DFT results

Q: What does r²SCAN give for LiGdS₂ (space group R3̄m)?
A: The lithium electric field gradient (Vzz) is 0.026 ×10²¹ V/m², the EFG asymmetry parameter η at the Li site is 0.00, the magnitude of e²qQ/h at the Li site is 0.025 MHz, the highest-frequency Li NQR line is 0.013 MHz, the gadolinium electric field gradient (Vzz) is 2.73 ×10²¹ V/m² and the EFG asymmetry parameter η at the Gd site is 0.02.

Task: estimate the GGA-PBEsol result for PtZn₂Ga (space group P6₃/mmc).
Answer: min. optical phonon freq. at Γ (imag. as negative) 48.23 1/cm, basal-plane ρe-ph at room temperature 10.26 micro-ohm cm, c-axis ρe-ph at room temperature 28.88 micro-ohm cm, λ 0.424 and electron mean free path at room temperature 10.40 nm

Q: What does AM05+U give for LiMgBN₂ (space group I4̄m2)?
A: The incompressibility is 82 GPa.

Q: What does r²SCAN give for AcMgIO₆ (space group P312)?
A: The 2p-projected electron count per O site in the occupied bands is 5.0 and the O 2p-band center vs. VBM (occupied states) is -1.90 eV.

Q: What does r2SCAN+U give for Sr₂PbNiO₅ (space group Cmc2₁)?
A: The E_f is -2.0 eV per atom.

Task: estimate the r²SCAN result for W₄Mo₅ (space group I4/mmm).
Answer: elastic stiffness constant C11 522 GPa, elastic stiffness constant C12 181 GPa, elastic stiffness constant C13 181 GPa, elastic stiffness constant C33 523 GPa, elastic stiffness constant C44 126 GPa and elastic stiffness constant C66 127 GPa

Task: estimate the r²SCAN result for Ti₂TaMo (space group F4̄3m).
Answer: ε2 at 0.5 eV excluding the intraband (Drude) term 43, ε2 at 0.75 eV excluding the intraband (Drude) term 33, ε2 at 1 eV excluding the intraband (Drude) term 23, ε2 at 1.25 eV excluding the intraband (Drude) term 25, ε2 at 1.5 eV excluding the intraband (Drude) term 22 and ε2 at 2 eV excluding the intraband (Drude) term 19

Q: What does r2SCAN+rVV10 give for Bi₄Te₅S (space group Cm)?
A: The BTE-calculated LTC along the a axis at room temperature using r2SCAN is 0.48 W m⁻¹ K⁻¹, the r2SCAN lattice thermal conductivity κL in the b direction at room temperature from the phonon Boltzmann equation is 1.41 W m⁻¹ K⁻¹, the lattice thermal conductivity along [001] at room temperature obtained by solving the BTE with r2SCAN force constants is 1.32 W m⁻¹ K⁻¹, the cutoff MFP giving half of the total lattice thermal conductivity at room temperature by the BTE with the r2SCAN meta-GGA is 28.5 nm, the average lattice thermal conductivity κL at room temperature without isotope scattering (Boltzmann transport equation, r2SCAN) is 1.07 W m⁻¹ K⁻¹ and the four-phonon scattering fraction for heat-carrying modes at room temperature from the Boltzmann transport equation with r2SCAN is 9.3 %.

Task: estimate the r²SCAN result for a random solid solution of ScGa₀.₇₆₇Ge₀.₂₃₃ (space group Cmcm).
Answer: mixing energy per atom (ΔE_mix) -11.5 meV/atom, interaction parameter of mixing Ω_mix -0.128 eV per shared site, net spin moment ms 0.00 μ_B/atom, mass density 4.86 g cm⁻³ and V/V_Vegard − 1 -0.1 %

Task: estimate the PET-OMat-S (machine-learned potential) result for In₄B₂As₃Sb₃ (space group P3m1) (on the lattice of Ga4B2As3Sb3).
Answer: min. optical phonon freq. at Γ (imag. as negative) -34.32 1/cm

Task: estimate the r²SCAN result for Ta₂ZnGa₂Al₃ (space group P4̄m2).
Answer: magnitude of e²qQ/h at the Zn site 11.3 MHz and highest-frequency Zn NQR line 3.38 MHz

Q: What does r²SCAN give for Sr3Ag2Zn4 (space group C2/m)?
A: The unscreened plasma energy of the conduction electrons is 4.74 eV, the minimum Drude plasma frequency over polarization directions is 3.88 eV, the lowest plasmon excitation energy is 8.95 eV, the Q_LSP (−ε′/ε″) at 633 nm is 1.4, the solar absorptance αs (opaque) is 26 % and the visible light transmittance of a 10 nm film is 46 %.

Q: What does r²SCAN give for KFeS₂ (space group C2/c)?
A: The computed bandgap energy is 1.2 eV.

Q: What does r²SCAN give for SrGaIrO₅ (space group C2/c)?
A: The lattice vibrational free energy at 50 K is 66 meV/atom, the lattice vibrational free energy at 100 K is 64 meV/atom, the lattice vibrational free energy at 200 K is 55 meV/atom, the lattice vibrational free energy at 298 K is 37 meV/atom, the lattice vibrational free energy at 600 K is -51 meV/atom and the lattice vibrational free energy at 1000 K is -224 meV/atom.

Task: estimate the r2SCAN+SOC result for electrons in the conduction band of K₂UO₄ (space group I4/mmm) (remark: The undoped crystal's own electrons and holes change the coefficient by 10 μV/K or more up to 10¹⁸ per cm³ at 900 K, and the second set's often at heavier doping and lower temperature too. Those values hang on the gap, and on giving electrons and holes the same relaxation time. r2SCAN usually makes a gap too narrow. HSE06 gives these bands a gap of 3.20 eV; The electrons are so heavy that they may hop rather than move in bands, which the calculation assumes).
Answer: Seebeck coefficient (1e+18 cm⁻³ doping, 300 K) -718 μV/K, Seebeck coefficient (1e+19 cm⁻³ doping, 300 K) -519 μV/K, Seebeck coefficient (1e+20 cm⁻³ doping, 300 K) -322 μV/K and Seebeck coefficient (1e+21 cm⁻³ doping, 300 K) -134 μV/K

Task: estimate the r²SCAN result for Mg₂ZrAu₃ (space group P4/mmm).
Answer: unscreened plasma frequency 5.44 eV, √⟨v_F²⟩ 6.94 ×10⁵ m/s, ρ·λ 12.3 ×10⁻¹⁶ Ω m², ωp,min 3.44 eV, highest plasma frequency ωp in any direction 6.20 eV and resistivity × MFP along the best axis 9.66 ×10⁻¹⁶ Ω m²

Task: estimate the r²SCAN result for PbB₂SnO₆ (space group R3̄).
Answer: volume per atom 12 A^3/atom

Task: estimate the r2SCAN+rVV10 result for Mg₅TeSe₄ (space group P3m1) (remark: without LO-TO splitting).
Answer: top zone-centre optical mode 335 1/cm

Task: estimate the strained cells' levels (r2SCAN, without spin-orbit coupling) result for Mg₂GeSiN₄ (space group Pmn2₁).
Answer: electron deformation potential 5.1 eV

Q: What does HSE give for the (001) surface of chalcopyrite InAlAs2 (space group I-42d) (ending in half a plane of InAl over 2 As, from the bulk band edges)?
A: The E_vac − E_CBM is 3.5 eV.

Task: estimate the r2SCAN+rVV10 result for Ge₂SbSe₃ (space group P2₁/m).
Answer: volume per atom 26 A^3/atom

Task: estimate the r²SCAN result for Co₅Ga₆ (space group Immm).
Answer: unscreened plasma frequency 2.90 eV, √⟨v_F²⟩ 3.16 ×10⁵ m/s, ρ·λ 20.9 ×10⁻¹⁶ Ω m², ωp,min 2.82 eV, highest plasma frequency ωp in any direction 3.00 eV and resistivity × MFP along the best axis 19.7 ×10⁻¹⁶ Ω m²

Q: What does HSE give for N vacancy in Ba2MgC6O6N6 (space group R-3) (remark: further charges may be stable)?
A: The (+/0) level relative to the valence band maximum is 3.12 eV, the (+/0) level's depth below the conduction band minimum is 2.58 eV, the (0/-) level relative to the valence band maximum is 4.08 eV and the (0/-) level's depth below the conduction band minimum is 1.61 eV.

Q: What does r²SCAN give for TaCrB₄ (space group P6/mmm)?
A: The tantalum electric field gradient (Vzz) is 9.45 ×10²¹ V/m², the EFG asymmetry parameter η at the Ta site is 0.00, the magnitude of e²qQ/h at the Ta site is 724 MHz, the highest-frequency Ta NQR line is 155 MHz, the chromium electric field gradient (Vzz) is 3.26 ×10²¹ V/m² and the EFG asymmetry parameter η at the Cr site is 0.00.